Calculated properties

HfMo2 in Fd-3m; r²SCAN; imaginary part of the interband dielectric function at 3 eV 23; imaginary part of the interband dielectric function at 5 eV 10
Bi₂PtPd₅ in #55; r²SCAN; imaginary part of the interband dielectric function at 3 eV 13; imaginary part of the interband dielectric function at 5 eV 8.2
Sn₂PtNiLa in #129; r²SCAN; imaginary part of the interband dielectric function at 0.5 eV 45; imaginary part of the interband dielectric function at 0.75 eV 31; imaginary part of the interband dielectric function at 1 eV 23; imaginary part of the interband dielectric function at 1.25 eV 20; imaginary part of the interband dielectric function at 1.5 eV 16; imaginary part of the interband dielectric function at 2 eV 14
Ga₂InCa in #123; r²SCAN; imaginary part of the interband dielectric function at 3 eV 5.3; imaginary part of the interband dielectric function at 5 eV 3.7
Al₅Pt₂Mg in #71; r²SCAN; imaginary part of the interband dielectric function at 0.5 eV 44; imaginary part of the interband dielectric function at 0.75 eV 35; imaginary part of the interband dielectric function at 1 eV 35; imaginary part of the interband dielectric function at 1.25 eV 36; imaginary part of the interband dielectric function at 1.5 eV 29; imaginary part of the interband dielectric function at 2 eV 20
Sc3Ni4B4C3 in I4/mmm; r²SCAN; imaginary part of the interband dielectric function at 3 eV 12; imaginary part of the interband dielectric function at 5 eV 7.8
AuSc₄C₂Sb in #187; r²SCAN; imaginary part of the interband dielectric function at 0.5 eV 36; imaginary part of the interband dielectric function at 0.75 eV 36; imaginary part of the interband dielectric function at 1 eV 17; imaginary part of the interband dielectric function at 1.25 eV 14; imaginary part of the interband dielectric function at 1.5 eV 8.5; imaginary part of the interband dielectric function at 2 eV 15
Nb4MoMn in P4/mmm; r²SCAN; imaginary part of the interband dielectric function at 3 eV 22; imaginary part of the interband dielectric function at 5 eV 16